First-principles data

Within r2SCAN+rVV10, the tetragonal Cu$_2$ZnSiTe$_4$ (001)/cubic InP (100) interface is found to have a work of separation of 1.40 J/m², a shortest distance across of 2.24 Å and an interface dipole of -0.599 eV. Within r2SCAN+rVV10, AsTeF (P21) is found to have a calculated least direct gap of 0.67 eV. Within r2SCAN+rVV10, the zinc-blende AlSb (110)/tetragonal ZrO$_2$ (100) interface is found to have a work of separation of 1.12 J/m², a shortest distance across of 1.76 Å and an interface dipole of 2.48 eV. Sr2MgBi2 (Cmc21) was studied in r2SCAN+rVV10, where its energy above hull equals 0.0 meV/atom, its cohesive energy equals 3.13 eV/atom, its density equals 5.82 g/cm³ and its formation energy with spin-orbit coupling equals -0.945 eV/atom.